Simulation summary

AlSiTe3 (#162) | diffusion Monte Carlo on cohesion (with LDA's fixed nodes) | DMC cohesive energy: 3.449 eV/atom